Simulation summary

ZrTi₂Rh in Immm was studied in DFT-r2SCAN, where its Ti–Rh nearest-neighbor distance equals 2.76 Å and its Zr–Rh nearest-neighbor distance equals 2.76 Å.

MgZn₈ in I4/mmm was studied in DFT-r2SCAN, where its Zn–Zn nearest-neighbor distance equals 2.67 Å and its Mg–Zn nearest-neighbor distance equals 2.80 Å.

Within DFT-r2SCAN, LiAgGaF5 in C2/c is found to have a Li–F nearest-neighbor distance of 1.85 Å, a Ga–F nearest-neighbor distance of 1.87 Å and an Ag–F nearest-neighbor distance of 2.44 Å.

KCeTe2 in R-3m was studied in r2SCAN+rVV10, where its Ce–Te nearest-neighbor distance equals 3.21 Å and its K–Te nearest-neighbor distance equals 3.51 Å.

C₁₀H₁₀MnN₄O₁₀ in P2₁/c was studied in r2SCAN+rVV10, where its O–H nearest-neighbor distance equals 0.98 Å, its N–H nearest-neighbor distance equals 1.02 Å, its C–H nearest-neighbor distance equals 1.08 Å, its C–O nearest-neighbor distance equals 1.22 Å, its C–N nearest-neighbor distance equals 1.32 Å and its Mn–O nearest-neighbor distance equals 2.19 Å.

Within r2SCAN+rVV10, C8H3Cl3N2O2 in P-1 is found to have a H–N nearest-neighbor distance of 1.01 Å, a H–O nearest-neighbor distance of 1.01 Å, a C–N nearest-neighbor distance of 1.16 Å, a C–O nearest-neighbor distance of 1.26 Å, a C–C nearest-neighbor distance of 1.38 Å and a C–Cl nearest-neighbor distance of 1.71 Å.

Ba₈RhPd₂Pt in Cmmm was studied in DFT-r2SCAN, where its Ba–Rh nearest-neighbor distance equals 3.08 Å, its Ba–Pt nearest-neighbor distance equals 3.15 Å and its Ba–Pd nearest-neighbor distance equals 3.16 Å.

Sr₂Pd₂Ga₃ in C2/m was studied in DFT-r2SCAN, where its Ga–Ga nearest-neighbor distance equals 2.49 Å, its Pd–Ga nearest-neighbor distance equals 2.55 Å and its Sr–Pd nearest-neighbor distance equals 3.16 Å.